DFT results

AcOBr(001) (P4/nmm)/Si(100) (Fd-3m) by r2SCAN+rVV10 => work of separation 0.434 J/m², shortest distance across 2.64 Å, interface dipole -0.579 eV